First-principles data

We ran DFT-r2SCAN on BaAg2SiSe2Te2 [C2] and found that its unit cell volume (Z = 2) is 470.9 Å³ and its volume per atom is 29.43 Å³. We ran DFT-r2SCAN on Sr$_{19}$V$_{12}$O$_{49}$ [P3, trigonal] and found that its unit cell volume is 1313 Å³ and its number of atoms in the cell is 80. We ran HISS on Co$_{3}$Pd$_{3}$HfGe$_{4}$ [Pm, monoclinic] and found that its unit cell volume is 154.3 Å³ and its number of formula units Z is 1. We ran r2SCAN+U on KCoMnF7 [Imma] and found that its unit cell volume (Z = 4) is 574.0 Å³. We ran DFT-PBE on cesium-I and found that its unit cell volume (2 atoms) is 233.1 Å³. We ran DFT-PBEsol on Mg$_{2}$BeCd$_{2}$HgTe$_{6}$ [Pm, monoclinic] and found that its unit cell volume (12 atoms) is 380.3 Å³. We ran DFT-PBE on cubic perovskite TlNiF3 [Pm-3m] and found that its unit cell volume is 70.98 Å³ and its number of atoms in the cell is 5. We ran MACE-MPA-0 (machine-learned potential) on Ti2Ni2Zn3 [C2/m] and found that its unit cell volume is 196.3 Å³ and its number of atoms in the cell is 14. When YCuIn [P6$_{3}$/mmc, hexagonal] is calculated with SCAN+rVV10, the unit cell volume is 126.6 Å³ and the number of atoms in the cell is 6. We ran r2SCAN+rVV10 on LaMgAlTe$_{4}$ [I$\bar{4}$, tetragonal] and found that its unit cell volume (14 atoms) is 449.3 Å³. We ran PET-OMAD-S (machine-learned potential) on SrLaGe$_{4}$ [I$\bar{4}$m2, tetragonal] and found that its unit cell volume is 287.2 Å³ and its number of formula units Z is 2. We ran r2SCAN+rVV10 on Ca$_{2}$CdI$_{6}$ [P$\bar{3}$1m, trigonal] and found that its unit cell volume is 349.8 Å³ and its number of formula units Z is 1. When Y$_{3}$RuTl$_{3}$Ge$_{2}$ [P$\bar{6}$2m, hexagonal] is calculated with PET-MAD-S 1.6 (machine-learned potential), the unit cell volume is 206.5 Å³, the number of atoms in the cell is 9 and the volume per atom is 22.95 Å³. When tetragonal perovskite SZO is calculated with DFT-r2SCAN, the unit cell volume is 279.2 Å³, the number of formula units Z is 4 and the volume per atom is 13.96 Å³. When MgTiS$_{2}$ [R$\bar{3}$m, rhombohedral] is calculated with DFT-r2SCAN, the unit cell volume (hexagonal axes) is 203.8 Å³ and the number of atoms in the cell is 12. When SrCaPb [Pnma, orthorhombic] is calculated with DFT-r2SCAN, the unit cell volume (Z = 4) is 429.5 Å³. When Na$_{10}$CaPdSc$_{6}$O$_{16}$ [C2/m, monoclinic] is calculated with DFT-r2SCAN, the unit cell volume is 834.4 Å³, the number of formula units Z is 2 and the volume per atom is 12.27 Å³. When ThCr$_{2}$B$_{6}$ [Immm, orthorhombic] is calculated with DFT-r2SCAN, the unit cell volume is 169.7 Å³ and the number of atoms in the cell is 18. When Na$_{5}$BrI$_{4}$ [I4/mmm, tetragonal] is calculated with DFT-PBEsol, the unit cell volume is 631.8 Å³ and the number of formula units Z is 2. When LuAgO2 [P63/mmc] is calculated with BEEF-vdW, the unit cell volume is 131.1 Å³ and the number of atoms in the cell is 8. We ran MACE-MPA-0 (machine-learned potential) on Al$_{3}$As$_{2}$P [Cmc2$_{1}$, orthorhombic] and found that its unit cell volume (Z = 4) is 542.4 Å³ and its volume per atom is 22.60 Å³. When Ca4Al2Mn2O11 [P4/mmm] is calculated with PET-OMat-S (machine-learned potential) (remark: not the ground state), the unit cell volume is 213.1 Å³ and the number of atoms in the cell is 19. We ran MACE-MPA-0 (machine-learned potential) on LiY3S3TeSe [P-6] and found that its unit cell volume is 336.1 Å³ and its number of formula units Z is 1. We ran PBE+SOC on RbSnI$_{3}$ (rubidium tin iodide) [Pm$\bar{3}$m, cubic] and found that its unit cell volume is 248.3 Å³, its number of formula units Z is 1 and its volume per atom is 49.66 Å³.